- BaLa2In2 [P4/mbm]: DFT-r2SCAN mean spins with what they induce (La) 0.15 μB